Simulation summary

V3Cr2B6 [Cmmm] by r2SCAN, harmonic, at constant volume -> isochoric heat capacity at 298 K from r2SCAN harmonic lattice dynamics 176 J/(mol K)
Ir8As8Te3Se5 [R3] by r2SCAN+rVV10, harmonic, at constant volume -> isochoric heat capacity at 298 K from r2SCAN harmonic lattice dynamics 554 J/(mol K)
AcAs [Fm-3m] by r2SCAN+rVV10, harmonic, at constant volume -> isochoric heat capacity at 298 K from r2SCAN harmonic lattice dynamics 48.6 J/(mol K)
Ti3W2N6 [R-3m] by r2SCAN+rVV10, harmonic, at constant volume -> isochoric heat capacity at 298 K from r2SCAN harmonic lattice dynamics 201 J/(mol K)